| Formula | Symmetry | Theory | Elastic tensor component C13 [GPa] | Elastic tensor component C33 [GPa] | Elastic tensor component C44 [GPa] | ν_VRH | Longitudinal sound velocity v_l (polycrystalline) [km s⁻¹] | Speed of sound (shear waves, polycrystal) [km s⁻¹] |
|---|---|---|---|---|---|---|---|---|
| trigonal WAlN2 | P3m1, #156 | hybrid DFT (HSE06) | 162.3 | 623.7 | 81.17 | 0.315 | 6.797 | 3.531 |